Computed values

Task: estimate the r²SCAN result for CuZnSi₂O₆ (C2/c).
Answer: total spin moment 0.00 μB per formula unit

Task: estimate the r2SCAN+rVV10 result for Fe₂Se₃S (P2₁).
Answer: total spin moment 0.00 μB per formula unit

Q: What does r²SCAN give for FeNiGe (P63/mmc)?
A: The total spin moment is 0.00 μB per formula unit.

Q: What does HSE06+D3 give for FeB-type LaSi (Pnma)?
A: The total spin moment is 0.00 μB per formula unit.

Task: estimate the r²SCAN result for Ca6In2O (Fm-3m) (remark: the magnetic order is undecided).
Answer: total spin moment 1.76 μB per formula unit

Q: What does r2SCAN+rVV10 give for W₂MoSe₆ (P6₃/mcm)?
A: The total spin moment is 0.00 μB per formula unit.

Task: estimate the MGGAC result for MnPd₂O₆ (P3̄1m).
Answer: total spin moment 3.00 μB per formula unit

Q: What does r2SCAN+U give for Ni₃Fe₂GeO₈ (R3m)?
A: The total spin moment is 6.00 μB per formula unit.